triclinic ordered Ga₁.₇₅Al₀.₂₅O₃ (P-1, triclinic), Cr incorporated on the Ga sublattice (Cr(Ga)), Wyckoff 2i, x = 0.09, y = 0.09, z = 0.7, growth conditions giving the defect its lowest formation energy
functional: r²SCAN with HSE06 band edges
defect formation energy of the +3 charge state for E_F at the valence band edge: -3.38 eV
defect formation energy of the +2 charge state for E_F at the valence band edge: -2.80 eV
defect formation energy of the +1 charge state for E_F at the valence band edge: -1.44 eV
defect formation energy of the 0 charge state for E_F at the valence band edge: 1.59 eV
defect formation energy of the -1 charge state for E_F at the valence band edge: 6.15 eV

orthorhombic Na₂MnCl₄ (Pbam, orthorhombic)
functional: r²SCAN+U
Mn 3d PDOS per atom integrated over occupied states: 5.2
band center ε_3d − E_VBM of occupied Mn states: -2.66 eV
Cl 3p PDOS per atom integrated over occupied states: 5.7
band center ε_3p − E_VBM of occupied Cl states: -2.12 eV

Sr3AgBiO6 (R-3c)
functional: hybrid DFT (HSE06)
ε_inf: 3.86
n: 1.97
linear birefringence: 0.084
reflectance in the transparent region below the gap: 0.106
optical polarizability: 19.9 Å³ per formula unit

NaAu(CN3S2)2·3H2O (P-1), (010) surface, ending in H over H and O, from the bulk band edges
functional: hybrid DFT (HSE06)
valence band maximum below the vacuum level: 5.87 eV

tetragonal ZrPd₅Ge (P4/mmm, tetragonal)
functional: DFT (r2SCAN)
average Bader charge of Zr: 1.84 e
average Bader charge of Pd: -0.45 e
average Bader charge of Ge: 0.43 e

beta-KrF2 (P42/mnm), at 2 GPa
functional: r²SCAN+rVV10
hole eff. mass (directional harmonic avg.): 1.777 m_e

tetragonal VMnRu₂ (P4/mmm, tetragonal)
functional: DFT (r2SCAN)
net magnetization: 0.97 μ_B/atom

orthorhombic Ti₃AuC (Cmcm, orthorhombic)
functional: DFT (r2SCAN)
N(E_F): 0.64 per eV per atom

chalcopyrite TlCuS₂ (I-42d, tetragonal)
functional: DFT (r2SCAN)
Δa/a (%) per 1% ΔV/V: 0.33
% change in c per 1% change in cell volume: 0.34

monoclinic CrFeSb₄ (P2/m, monoclinic)
functional: DFT (r2SCAN)
net magnetization: 0.00 μ_B/atom

tetragonal Y₂Ru₂In (P4/mbm, tetragonal)
functional: DFT (r2SCAN)
mean interband ε″ (800–2500 nm): 34

amorphous Ge₁₃As₇Se₅₁.₂Te₂₈.₈
functional: hybrid DFT (HSE06)
remark: a learned potential made the glass
computed electronic gap not counting tail states: 1.825 eV

tetragonal Y₂CoPt (P4/mmm, tetragonal)
functional: DFT-PBEsol
volume: 19.3 Å3/atom

Fm-3m Pt(111) on R-3m Bi2GeTe4(0001)
functional: r²SCAN+rVV10 with HSE06 band edges
remark: this method failed a lab check: a barrier's change between two metals on one substrate
φ_Bp: 0.525 eV

Sc3IrIn2 (Cmmm)
functional: DFT (r2SCAN)
formation energy per atom: -0.70 eV/atom

rhombohedral Y₄Rh₂Au (R-3m, rhombohedral)
functional: DFT (r2SCAN)
plasma frequency ω_p: 4.01 eV
root mean square (RMS) electron velocity on the Fermi surface: 5.07 ×10⁵ m/s
bulk resistivity × electron mean free path: 16.1 ×10⁻¹⁶ Ω m²
minimum plasma energy ħω_p: 3.80 eV
Drude plasma energy (maximum over directions): 4.11 eV
resistivity–mean free path product along the best axis: 15.4 ×10⁻¹⁶ Ω m²

stannite-type Cu₂ZnGeS₄
functional: revPBE0
computed energy gap: 2.40 eV
observed: band gap = 2.25 eV (stannite, 300 K, direct)

tetragonal Ag₂WS₄ (I-42m, tetragonal)
functional: r²SCAN+rVV10 shifted to the HSE06 gap
computed onset–gap separation (E_onset − E_gap): 0.39 eV
E_onset (direct absorption, α = 10/μm): 2.55 eV
absorption coefficient at 589 nm from direct transitions: 0.00 per μm
photovoltaic efficiency limit of a 0.5 μm film from direct optical transitions: 10.2 %

tetragonal Sr₂Au₃GaSn₄ (P-4m2, tetragonal)
functional: DFT (r2SCAN)
mean Bader basin volume V_Bader of Sr: 20.4 Å3
mean Bader basin volume V_Bader of Au: 29.0 Å3
mean Bader basin volume V_Bader of Ga: 21.3 Å3
mean Bader basin volume V_Bader of Sn: 25.5 Å3

TlPu2O6 (P-31m)
functional: DFT (r2SCAN)
energy above the convex hull: 230 meV atom⁻¹
E_coh: 5.22 eV/atom
calculated density: 9.90 g cm⁻³
formation energy E_f calculated with spin–orbit coupling (SOC): -2.417 eV/atom

orthorhombic ordered PbSe₀.₂₅S₀.₇₅ (Cmmm, orthorhombic)
functional: r²SCAN+rVV10
band center ε_3p − E_VBM of occupied S states: -2.75 eV

monoclinic LiAsO₃ (C2/c, monoclinic), (100) facet, terminated by half a layer of Li, with O beneath, from the bulk band edges
functional: DFT (r2SCAN)
E_vac − E_CBM: 2.48 eV

rhombohedral SrCaTi₂O₆ (R3, rhombohedral)
functional: DFT (r2SCAN)
calculated density: 4.55 g cm⁻³
E_coh: 6.46 eV/atom

monoclinic HfO2 (P21/c), Ti on Hf's site next to interstitial N
functional: hybrid DFT (HSE06)
remark: a lower state of Ti_Hf–N_i(-4) may be missing; Ti_Hf–N_i can rearrange into a lower defect; N_i(-3) can rearrange into a lower defect; the host may rearrange around N_i(-3); N_i can rearrange into a lower defect
E_b (Fermi energy at the conduction band edge, energy released on pairing): -0.61 eV

TaBS (P-3m1)
functional: r²SCAN+rVV10
plasma frequency ω_p: 2.98 eV
root mean square (RMS) electron velocity on the Fermi surface: 5.44 ×10⁵ m/s
bulk resistivity × electron mean free path: 35.9 ×10⁻¹⁶ Ω m²
minimum plasma energy ħω_p: 0.62 eV
Drude plasma energy (maximum over directions): 3.63 eV
resistivity–mean free path product along the best axis: 24.2 ×10⁻¹⁶ Ω m²

Sr2MgZn4Ge3 (P-4m2)
functional: DFT (r2SCAN)
Zn 3d PDOS per atom integrated over occupied states: 10
centroid of the occupied Zn 3d PDOS (E_F = 0): -7.68 eV
Ge 4s PDOS per atom integrated over occupied states: 1.7
centroid of the occupied Ge 4s PDOS (E_F = 0): -8.71 eV
Ge 4p PDOS per atom integrated over occupied states: 4.1
centroid of the occupied Ge 4p PDOS (E_F = 0): -2.76 eV

monoclinic CaGe₄O₉ (C2, monoclinic)
functional: DFT (r2SCAN)
largest component of the Pockels tensor: 3.09 pm/V
largest product of the cubed refractive index and the Pockels coefficient: 18.2 pm/V
highest n³r normalized by the relative permittivity in the field direction: 1.53 pm/V

Ag3Se4Cl (R3m)
functional: hybrid DFT (HSE06)
computed energy gap: 1.38 eV

tetragonal Ca₃ZnIn₁₂ (P4/mmm, tetragonal)
functional: DFT (r2SCAN)
volume: 25.2 Å3/atom

tetragonal TiNi₄Pt₃ (I4/mmm, tetragonal)
functional: DFT (r2SCAN)
net magnetization: 0.10 μ_B/atom

rhombohedral ZnAl₂Si₄P₂S (R3m, rhombohedral), temperature: 300, grain: 20
functional: Boltzmann equation in r²SCAN
direction-averaged lattice contribution to the thermal conductivity at 300 K from Boltzmann transport theory at the r2SCAN level: 21.05 W m-1 K-1
lattice thermal conductivity along the least conductive direction at 300 K (BTE, r2SCAN): 9.77 W m-1 K-1
κ_L anisotropy (max/min) at 300 K from the r²SCAN phonon BTE: 2.73
r2SCAN Boltzmann-equation mean phonon linewidth relative to frequency at 300 K: 0.69 %
proportion of κ_L due to wave-like phonon tunnelling at 300 K (Boltzmann equation, r2SCAN): 0.64 %
isotropically averaged lattice contribution to the thermal conductivity at 300 K for a crystallite size of 20 nm (Boltzmann equation, r2SCAN functional): 6.17 W m-1 K-1

tetragonal Mg₂TiPd₉ (P4/mmm, tetragonal)
functional: DFT (r2SCAN)
volume: 15.1 Å3/atom